Calculated properties

Formula & Symmetry & Theory & Result \\
\hline
KCeTe4 & P4/nbm & r2SCAN+rVV10 & field gradient Vzz (K) -0.32 ×10²¹ V/m²; field gradient's asymmetry (K) 0.00; quadrupole coupling size (K) 0.472 MHz; highest NQR line (K) 0.236 MHz; field gradient Vzz (Te) 71.6 ×10²¹ V/m²; field gradient's asymmetry (Te) 0.16 \\
YCaF$_5$ & C2/c & r2SCAN meta-GGA & field gradient Vzz (Ca) 2.26 ×10²¹ V/m²; field gradient's asymmetry (Ca) 0.05; quadrupole coupling size (Ca) 2.23 MHz; highest NQR line (Ca) 0.478 MHz; field gradient Vzz (Y) 6.21 ×10²¹ V/m²; field gradient's asymmetry (Y) 0.19 \\
TiKCsS$_3$ & C2/c & r2SCAN+rVV10 & field gradient Vzz (Cs) -4.67 ×10²¹ V/m²; field gradient's asymmetry (Cs) 0.12; quadrupole coupling size (Cs) 0.387 MHz; highest NQR line (Cs) 0.083 MHz; field gradient Vzz (K) 1.34 ×10²¹ V/m²; field gradient's asymmetry (K) 0.16 \\
Pt$_6$Pd$_2$Rh & C2/m & r2SCAN meta-GGA & field gradient Vzz (Rh) 5.42 ×10²¹ V/m²; field gradient's asymmetry (Rh) 0.03 \\
TiRhLiO$_4$ & Imma & r2SCAN meta-GGA & field gradient Vzz (Ti) 1.82 ×10²¹ V/m²; field gradient's asymmetry (Ti) 0.52; quadrupole coupling size (Ti) 10.9 MHz; highest NQR line (Ti) 2.27 MHz \\
TaTi$_8$ & I4/mmm & r2SCAN meta-GGA & field gradient Vzz (Ta) 1.53 ×10²¹ V/m²; field gradient's asymmetry (Ta) 0.00; quadrupole coupling size (Ta) 117 MHz; highest NQR line (Ta) 25.1 MHz \\
CsKNiC$_4$N$_4$ & C2/c & r2SCAN meta-GGA & field gradient Vzz (Cs) 4.15 ×10²¹ V/m²; field gradient's asymmetry (Cs) 0.55; quadrupole coupling size (Cs) 0.344 MHz; highest NQR line (Cs) 0.071 MHz; field gradient Vzz (K) 1.14 ×10²¹ V/m²; field gradient's asymmetry (K) 0.71 \\
Pd$_2$YGe & Pnma & r2SCAN meta-GGA & field gradient Vzz (Y) -3.77 ×10²¹ V/m²; field gradient's asymmetry (Y) 0.98; field gradient Vzz (Pd) -5.53 ×10²¹ V/m²; field gradient's asymmetry (Pd) 0.51; quadrupole coupling size (Pd) 88.2 MHz; highest NQR line (Pd) 25.3 MHz \\
SrZn2GaAl & I4mm & r2SCAN meta-GGA & field gradient Vzz (Al) 0.17 ×10²¹ V/m²; field gradient's asymmetry (Al) 0.00; quadrupole coupling size (Al) 0.610 MHz; highest NQR line (Al) 0.183 MHz \\
Ca2AlSi & P21/m & r2SCAN meta-GGA & field gradient Vzz (Al) -0.69 ×10²¹ V/m²; field gradient's asymmetry (Al) 0.51; quadrupole coupling size (Al) 2.44 MHz; highest NQR line (Al) 0.701 MHz; field gradient Vzz (Si) 0.75 ×10²¹ V/m²; field gradient's asymmetry (Si) 0.22 \\
Ba2MgAu4Al3 & P-4m2 & r2SCAN meta-GGA & field gradient Vzz (Ba) -3.98 ×10²¹ V/m²; field gradient's asymmetry (Ba) 0.21; quadrupole coupling size (Ba) 22.7 MHz; highest NQR line (Ba) 11.4 MHz; field gradient Vzz (Mg) 1.82 ×10²¹ V/m²; field gradient's asymmetry (Mg) 0.00 \\
Ca2FePt4Ge3 & P-4m2 & r2SCAN meta-GGA & field gradient Vzz (Ca) 1.12 ×10²¹ V/m²; field gradient's asymmetry (Ca) 0.61; quadrupole coupling size (Ca) 1.10 MHz; highest NQR line (Ca) 0.226 MHz; field gradient Vzz (Fe) -2.97 ×10²¹ V/m²; field gradient's asymmetry (Fe) 0.00 \\
Zr8Ta & I4/mmm & r2SCAN meta-GGA & field gradient Vzz (Ta) 0.55 ×10²¹ V/m²; field gradient's asymmetry (Ta) 0.00; quadrupole coupling size (Ta) 42.3 MHz; highest NQR line (Ta) 9.06 MHz \\
Mn2Fe2IrPtAl2 & P-4m2 & r2SCAN meta-GGA & field gradient Vzz (Mn) 1.84 ×10²¹ V/m²; quadrupole coupling size (Mn) 14.7 MHz; highest NQR line (Mn) 4.40 MHz; field gradient Vzz (Al) -0.57 ×10²¹ V/m²; field gradient's asymmetry (Al) 0.64 \\
Al$_3$AuY$_3$Ge$_2$ & P$\bar{6}$2m & r2SCAN meta-GGA & field gradient Vzz (Y) 1.26 ×10²¹ V/m²; field gradient Vzz (Al) -0.81 ×10²¹ V/m²; field gradient's asymmetry (Al) 0.87; quadrupole coupling size (Al) 2.86 MHz; highest NQR line (Al) 0.773 MHz \\
MoF$_3$ & Pm$\bar{3}$m & r2SCAN+U & field gradient Vzz (Mo) 0.00 ×10²¹ V/m²; field gradient Vzz (F) 13.6 ×10²¹ V/m²; field gradient's asymmetry (F) 0.00 \\